DFT results

Within DFT (LDA), Fe3Al (space group Fm-3m) is found to have a lowest optical phonon at the zone centre (negative if imaginary) of 224.9 cm⁻¹.
Within DFT-r2SCAN, SrCu2Al2 (space group P4/nmm) is found to have a mean Bader charge (Sr) of 1.35 e, a mean Bader charge (Cu) of -1.54 e and a mean Bader charge (Al) of 0.86 e.
MgMnAu4Al2 (space group R-3m) was studied in DFT-r2SCAN, where its plasma frequency equals 5.70 eV, its rms Fermi velocity equals 8.84 ×10⁵ m/s, its resistivity times mean free path equals 14.3 ×10⁻¹⁶ Ω m², its lowest plasma frequency equals 4.55 eV, its highest plasma frequency equals 6.20 eV and its resistivity times mean free path along best axis equals 12.4 ×10⁻¹⁶ Ω m².
Within DFT-r2SCAN, a (110)-oriented surface of LiBaH3 (space group Pm-3m) (remark: may be polar) is found to have a surface energy of 1.7 J/m².
Within r²SCAN shifted to the HSE06 gap, ScCoH3 (space group Cmcm) is found to have a theoretical onset above band gap of 0.47 eV, an onset of direct absorption at 10 per μm of 1.25 eV, a direct absorption at 589 nm of 47 per μm and an efficiency of an ideal solar cell 0.5 μm thick by direct absorption of 10.4 %.
Within DFT-r2SCAN, Bi3(TeO6)(BO3) (space group P63) (remark: signs depend on the cell's orientation) is found to have a Pockels coefficient (r33) of 5.96 pm/V, a Pockels coefficient (r13) of 3.41 pm/V, a Pockels coefficient (r51) of 2.10 pm/V and a Pockels coefficient (r41) of -0.84 pm/V.
Within a dielectric-dependent hybrid + spin-orbit coupling, a β-AlGaO3/β-(AlxGa1−x)2O3 (x = 0.375) heterostructure grown on β-AlGaO3(001) is found to have an electron barrier from the first layer into the second of -0.281 eV, a theoretical first layer's gap of 6.35 eV and a theoretical second layer's gap of 5.99 eV.
wurtzite BAs was studied in DFT-r2SCAN, where its electrons per atom (filled shells, B 2p) equals 2.6, its electrons per atom (filled shells, As 4s) equals 1.3, its band centre from the valence band top (filled shells, As 4s) equals -12.64 eV, its electrons per atom (filled shells, As 4p) equals 3.1 and its band centre from the valence band top (filled shells, As 4p) equals -5.18 eV.